SrCdIn2Cl6 (P4mm) was studied in r2SCAN+rVV10, where its EFG V_zz (In) equals 0.57 ×10²¹ V/m², its EFG asymmetry parameter η at the In site equals 0.13, its In quadrupolar coupling magnitude equals 10.6 MHz and its highest zero-field quadrupole resonance frequency of the In nuclei equals 1.77 MHz.

Within r2SCAN, La4FeZn3 (P4/mmm) is found to have an average QTAIM charge of La of 1.09 e, an average QTAIM charge of Fe of -1.11 e and an average QTAIM charge of Zn of -1.08 e.

Within r2SCAN+rVV10, La4Ti3O12(0001)/LaFeO3(110) is found to have a work of separation of 1.65 J/m^2, a d_min (film–substrate) of 2.19 Å and an interface dipole of -0.540 eV.

TaNb5Ir2 (I4/mmm) was studied in PET-OMat-S (machine-learned potential), where its atomic volume equals 17 A^3/atom.

The V_O-C_O complex in bixbyite diindium trioxide (Ia-3) was studied in HSE06 (remark: C_O–v_O(+8) may not be converged; the host may rearrange around C_O–v_O(+8); C_O(+6) may not be converged), where its association energy for (C_O–V_O)^{8+} from C_O^{6+} + V_O^{2+} (positive = bound) equals -2.73 eV.

Within r2SCAN+rVV10 shifted to the HSE06 gap, (H3O)2UF6 (C2/m) is found to have a refractive index at 589 nm in a direction 29° from the a axis of 1.42, a refractive index at 589 nm for light polarized along b of 1.45 and an index of refraction at 589 nm for light polarized 46° from the c-axis of 1.48.

glassy Si0.52Al0.35Y0.13O1.39N0.25 was studied in r2SCAN+rVV10 (remark: a learned potential made the glass), where its specific heat capacity in the harmonic approximation at 100 K equals 0.224 kJ/(kg K), its specific heat capacity in the harmonic approximation at 150 K equals 0.367 kJ/(kg K), its specific heat capacity in the harmonic approximation at 200 K equals 0.489 kJ/(kg K), its specific heat capacity in the harmonic approximation at 250 K equals 0.590 kJ/(kg K), its specific heat capacity in the harmonic approximation at 300 K equals 0.672 kJ/(kg K) and its specific heat capacity in the harmonic approximation at 400 K equals 0.792 kJ/(kg K).

Within PET-OMat-S (machine-learned potential), Nb4Al3 (I4/mmm) (-3% biaxial strain in the (001) plane) is found to have an atomic volume of 17 A^3/atom.

Sc3Mo4 (I4/mmm) was studied in r2SCAN, where its average QTAIM charge of Sc equals 1.21 e and its average QTAIM charge of Mo equals -0.91 e.

La21Fe8C12Sb7 (Fm-3m) was studied in r2SCAN, where its formation energy from the elements equals -0.6 eV per atom.

SiF4 (silicon(IV) fluoride) (C2/c) (-1% biaxial strain in the (001) plane) was studied in rVV10 (remark: doubtful), where its harmonic mean of the directional hole effective masses equals 6.978 m₀.

Y8Si3Te3S (R-3m) was studied in r2SCAN+rVV10, where its DOS at E_F equals 0.38 per eV per atom.

NbPd2 (Fmmm) was studied in r2SCAN+SOC, where its electronic density of states near the Fermi level (within about 0.4 eV) equals 0.603 states/eV per atom.

BaCa2Zn (I4/mmm) was studied in r2SCAN, where its atomic volume equals 38 A^3/atom.

Within r2SCAN, CuMg2V2O8 (P21/c) is found to have a Cu RMS displacement per axis at 298 K of 0.078 Å, a Mg RMS displacement per axis at 298 K of 0.078 Å, a V RMS displacement per axis at 298 K of 0.065 Å and an O RMS displacement per axis at 298 K of 0.082 Å.

Within r2SCAN+rVV10, Cs3U2NpSe9 (P-3m1) is found to have a volume magnetization μ_0M of 0.098 T and a spin polarization at E_F of 44 %.